Simulation summary

Q: What does DFT (r2SCAN) give for Np$_{2}$LaRb$_{3}$O$_{9}$ (P$\bar{3}$m1)?
A: The electron effective mass is 6.20 m_0.